## triclinic C24H30N6O6S2 in P-1
HSE06 results
calculated band-gap energy: 2.9 eV